First-principles data

Task: estimate the r²SCAN result for Fe1 Ga3 Ir4 [P4/mmm].
Answer: magnetic moment 0.6 μB per atom

Task: estimate the r²SCAN result for Pd16 Ru1 Si15 [Cm].
Answer: magnetic moment 0.0 μB per atom

Q: What does HSE give for ilmenite-type zinc metagermanate?
A: The magnetic moment is 0.0 μB per atom.

Task: estimate the HSE result for La2 O9 Tc3 [Pmma].
Answer: magnetic moment 0.0 μB per atom

Task: estimate the r²SCAN result for Ca1 F1 La1 O4 [P1].
Answer: magnetic moment 0.0 μB per atom

Q: What does r²SCAN give for Ir1 Mg1 Ni1 Ti1 [F-43m]?
A: The magnetic moment is 0.1 μB per atom.

Task: estimate the r²SCAN result for Ni6 Pd6 Y1 [Immm].
Answer: magnetic moment 0.4 μB per atom

Task: estimate the r²SCAN result for Ta3Nb4Mn [P4/mmm].
Answer: magnetic moment 0.0 μB per atom